DFT results

r²SCAN run on Zn2GeVP4 (space group I-4), on the lattice of Zn2GeSiP4 finished: mean nearest-neighbour (NN) spacing = 2.308 Å, average nearest-neighbor distance at the 4-coordinate V site = 2.291 Å
GGA-PBEsol run on Ni9ZnSn2 (space group P4/mmm), lattice parameters set to Ni9ZnGa2 values finished: mean nearest-neighbour (NN) spacing = 2.453 Å, average nearest-neighbor distance at the 12-coordinate Sn site = 2.523 Å